When Y2Al2SnSi (Amm2) is calculated with r²SCAN, the ε1 at 633 nm is 4.6 and the Im(ε) at 633 nm is 23. We ran HSE on NaGaMo2O8 (C2/c) and found that its calculated minimum direct band gap is 5.33 eV and its calculated Eg (with SOC) is 5.18 eV. When calcium metastannate (R-3) ([0001]–[1-100] shear strain: +2.25%) is calculated with r²SCAN, the electron effective mass m* is 0.38 m₀. We ran r²SCAN+U on BaYCuFeO5 (P4mm) and found that its Ba root mean square displacement (1D RMSD) at 0 K is 0.037 Å, its Y root mean square displacement (1D RMSD) at 0 K is 0.036 Å, its Cu root mean square displacement (1D RMSD) at 0 K is 0.039 Å, its Fe root mean square displacement (1D RMSD) at 0 K is 0.038 Å and its O root mean square displacement (1D RMSD) at 0 K is 0.058 Å. When CaGd2B10O19 (C2) is calculated with r²SCAN, the E_hull is 0.0 meV/atom, the E_coh is 6.83 eV per atom and the density is 4.03 g cm⁻³. When a-Zn0.79In0.13Mg0.08O1.065 is calculated with r²SCAN+rVV10 (remark: a learned potential made the glass; this method failed its lab check; its conductivities tend to be low), the AF thermal conductivity at 100 K is 0.476 W/(m·K), the AF thermal conductivity at 150 K is 0.606 W/(m·K), the AF thermal conductivity at 200 K is 0.693 W/(m·K), the AF thermal conductivity at 250 K is 0.752 W/(m·K), the AF thermal conductivity at 400 K is 0.839 W/(m·K) and the AF thermal conductivity at 500 K is 0.864 W/(m·K). We ran r²SCAN on B5Co73Ge13Zr9 metallic glass (remark: a learned potential made the glass) and found that its density is 8.39 g cm⁻³. When CaAuO2 (C2/m) is calculated with HSE, the calculated band-gap energy is 2.27 eV. When TaSbO4 (Pnna) is calculated with GW (G0W0@r²SCAN), the calculated band-gap energy is 4.66 eV. As measured, TaSbO4 (phase not stated) has a band gap of 3.7 eV (powder). When Ag5Zn5Ga2 (C2/m) is calculated with r²SCAN, the nearest-neighbour bond length d(Ag–Zn) is 2.73 Å, the nearest-neighbour bond length d(Zn–Ga) is 2.74 Å and the nearest-neighbour bond length d(Ag–Ga) is 2.76 Å. We ran r²SCAN on Hf12TiN7 (R-3) and found that its worst-axis ρ0λ is 28.2 ×10⁻¹⁶ Ω m². When Sr2MgCu2 (P4/mbm) is calculated with r²SCAN, the worst-axis ρ0λ is 17.8 ×10⁻¹⁶ Ω m².